Calculated properties

crystal  symmetry  case  theory  remark  result
Cu2GeS3  Imm2  electrons  r2SCAN with spin–orbit coupling  The undoped crystal's own electrons and holes change the coefficient by 10 μV/K or more up to 10¹⁹ per cm³ at 300 K, up to 10²⁰ at 600 K and up to 10²⁰ at 900 K, and the second set's often at heavier doping and lower temperature too. Those values hang on the overlap, and on giving electrons and holes the same relaxation time. r2SCAN can close a real gap. HSE06 gives these bands a gap of 0.65 eV  Seebeck coefficient at 300 K and a carrier concentration of 1e+18 cm⁻³ -8 μV/K; Seebeck coefficient at 300 K and a carrier concentration of 1e+19 cm⁻³ -29 μV/K; Seebeck coefficient at 300 K and a carrier concentration of 1e+20 cm⁻³ -90 μV/K; Seebeck coefficient at 300 K and a carrier concentration of 1e+21 cm⁻³ -31 μV/K
C24H28O11S2  C2  -  r2SCAN+rVV10  -  E_above_hull 218 meV atom⁻¹; cohesive energy per atom 4.78 eV atom⁻¹; calculated density 1.48 g/cm3